Computed values

HSE06 run on Ba2O5RbRu (Immm) finished: calculated E_gap = 2.61 eV
LDA run on Br4ClI3 (Imm2) (remark: doubtful) finished: directional harmonic mean hole mass ⟨1/mh*⟩⁻¹ = 1.461 m_e
r²SCAN run on CsO6TlV2 (C2/c) finished: average Cs Bader charge = 0.90 e, average Tl Bader charge = 0.84 e, average V Bader charge = 2.24 e, average O Bader charge = -1.04 e
GGA-PBEsol run on In2MnMgF6 (Fm-3m) finished: net spin moment = 0.50 μ_B/atom
r2SCAN+U run on F6PdV (P-1), 600 K finished: cutoff frequency for 50% of the phonon heat transport = 47 cm⁻¹, cutoff frequency for 90% of the phonon heat transport = 143 cm⁻¹
r²SCAN run on F3LiMg (R3c) finished: net spin moment = 0.00 μ_B/atom
r²SCAN run on CuGaSc2 (P4/mmm) finished: formation energy from the elements = -0.49 eV per atom
r²SCAN run on MgNiSn3 (C2/m) finished: Vzz(Mg) = -0.63 ×10²¹ V/m², ηQ(Mg) = 0.39, magnitude of the Mg quadrupole coupling constant = 3.04 MHz, Mg NQR frequency ν_NQR (highest line) = 0.887 MHz, Vzz(Ni) = -0.81 ×10²¹ V/m², ηQ(Ni) = 0.08
band alignment (HSE06, as a correction to r2SCAN+rVV10) run on (0001) Br2HLa surface (P63/mmc) finished: band-edge margin for hydrogen production at pH 7 with the HSE06 hybrid functional = 1.24 eV, depth of the valence band edge below the water oxidation level at pH 7 with the HSE06 hybrid functional = 2.43 eV, lesser of the H₂ and O₂ evolution margins in neutral water at the lowest-energy facet with the HSE06 hybrid functional = 1.24 eV
r2SCAN+rVV10 run on AgCuZnSiTe4 (I-4) finished: vibrational Helmholtz free energy at 50 K = 25 meV/atom, vibrational Helmholtz free energy at 100 K = 18 meV/atom, vibrational Helmholtz free energy at 200 K = -8 meV/atom, vibrational Helmholtz free energy at 298 K = -45 meV/atom, vibrational Helmholtz free energy at 600 K = -202 meV/atom, vibrational Helmholtz free energy at 1000 K = -470 meV/atom
HSE06 run on Ag2CdGeS4 (Pmn21), V(S) defect, Wyck. 4b, frac. coords. 0.23 0.83 0.88 (remark: further charges may be stable) finished: (2+/0) CTL above the VBM = 0.60 eV, (2+/0) CTL below the CBM = 1.16 eV
HSE06 run on C3H5N5O3Zn (Cc) finished: calculated E_gap = 6.24 eV
r²SCAN run on Mn3NiSc2 (P63/mmc) finished: average Sc Bader charge = 1.42 e, average Mn Bader charge = -0.51 e, average Ni Bader charge = -1.30 e
r2SCAN+rVV10 run on tetragonal I6Rb2Te (P4/mnc) finished: hull distance = 0.0 meV/atom, E_coh = 2.32 eV per atom, density = 4.59 g/cm³, formation energy E_f calculated with spin–orbit coupling (SOC) = -0.873 eV per atom
PET-OMAD-S (machine-learned potential) run on HfNTiZn (P2/c), superlattice with 2/2 periodicity finished: formation energy from the elements = -1.12 eV per atom
r²SCAN run on AlAm3NiS7 (P63) finished: absolute value of the spin moment μS at the Ni site (SOC included) = 1.28 Bohr magnetons, absolute value of the spin moment μS at the Am site (SOC included) = 5.69 Bohr magnetons, total ms (with SOC) = 17.53 μB per formula unit
r2SCAN+U run on CdCl8Na2U (P2/m) finished: hull distance = 29 meV/atom, density = 3.41 g/cm³
HSE06 run on (100) AgCo2Ni surface (I4/mmm), 3.6 Å slab finished: calculated E_gap = 0.00 eV
r²SCAN run on (01-11) Ba6Cl2O12PtRu2 surface (P-3m1), O termination above Ba and BaO2Cl, from the bulk band edges finished: CBM depth below vacuum = 2.36 eV
PET-OMat-S+D3(BJ) (machine-learned potential) run on CsCu3KP2Rb (R3m), superlattice with 1/1 periodicity finished: θD^el = 166.2 K
r2SCAN+U run on CaNiNpO6 (C2/c) finished: Vzz(Ca) = -1.64 ×10²¹ V/m², ηQ(Ca) = 0.90, magnitude of the Ca quadrupole coupling constant = 1.61 MHz, Ca NQR frequency ν_NQR (highest line) = 0.316 MHz, Vzz(Ni) = -4.08 ×10²¹ V/m², ηQ(Ni) = 0.11
r2SCAN+rVV10 run on KMoNaS4 (P21/m) finished: electron density-of-states effective mass = 1.1 m_e, 300 K effective density of conduction-band states NC = 2.9e+19 cm^-3, energy distance from the lowest conduction band to the next = 0.41 eV, effective mass of holes = 1.6 m_e, density-of-states mass md* for holes = 4.0 m_e, valence band effective density of states Nv at 300 K = 2e+20 cm^-3
r²SCAN run on Ru3ScV2 (P4/mmm) (remark: metallic, and in good metals electrons carry most of the heat) finished: Pugh ratio (K/G) = 2.15, longitudinal sound velocity = 6.30 km/s, shear sound velocity = 3.37 km/s, Debye sound velocity vD = 3.77 km/s, TD = 462 K, κ_min = 1.2 W m-1 K-1
r²SCAN run on (01-11) GaMo2 surface (P-3m1) finished: ΔE_ads of undissociated N2 at the r²SCAN level = -0.94 eV
r²SCAN run on BaNi4Sb12 (Im-3), Sb-121 Mossbauer data finished: antimony isomer shift referenced to InSb = -1.62 mm/s, electric quadrupole interaction parameter eQV_zz for antimony = 3.86 mm/s, Vzz(Sb) = -8.81 ×10²¹ V/m², ηQ(Sb) = 0.48
r²SCAN run on HfZrAuIn (P4mm) finished: Hf–Au nearest-neighbor distance = 2.93 angstrom, Zr–Au nearest-neighbor distance = 3.00 angstrom, closest In–In contact distance = 3.12 angstrom
r²SCAN run on AgCsF6Zr (P312) (remark: doubtful) finished: unit-cell parameter c = 6.061 angstrom
r2SCAN + SOC run on Ag4O4STe (P213), p-type transport (remark: The undoped crystal's own electrons and holes change the coefficient by 10 μV/K or more up to 10¹⁸ per cm³ at 900 K, and the second set's often at heavier doping and lower temperature too. Those values hang on the gap, and on giving electrons and holes the same relaxation time. r2SCAN usually makes a gap too narrow. HSE06 gives these bands a gap of 1.73 eV; The holes are so heavy that they may hop rather than move in bands, which the calculation assumes) finished: Seebeck coefficient at 600 K and a carrier concentration of 1e+18 cm⁻³ = 775 uV/K, Seebeck coefficient at 600 K and a carrier concentration of 1e+19 cm⁻³ = 576 uV/K, Seebeck coefficient at 600 K and a carrier concentration of 1e+20 cm⁻³ = 378 uV/K, Seebeck coefficient at 600 K and a carrier concentration of 1e+21 cm⁻³ = 180 uV/K
r²SCAN run on L12 FeNi3 (Pm-3m), isolated Mn impurity (remark: it replaces Fe) finished: dissolution energy at saturation = -0.03 eV, misfit volume ΔV = 1.4 Å³ per solute atom, magnetic moment of the solute atom = 3.6 Bohr magnetons
r²SCAN run on rutile (O2Ti), under +3.6% shear between [110] and [001] finished: ΔE vs. the undeformed cell = 5.389 meV/atom, shearing stress (τ) = 4.610 GPa
r2SCAN+rVV10 run on C13H13NO5 (Pc) finished: C 2p orbital occupancy per atom = 2.7, centre of gravity of the occupied C 2p states with respect to the top of the valence band = -4.89 eV, H 1s orbital occupancy per atom = 0.6, centre of gravity of the occupied H 1s states with respect to the top of the valence band = -5.67 eV, O 2p orbital occupancy per atom = 4.8, centre of gravity of the occupied O 2p states with respect to the top of the valence band = -3.18 eV
r²SCAN run on Fe6Ge4Sc (R-3m), parallel (FM) spin order (remark: doubtful) finished: volume = 13.7 A^3/atom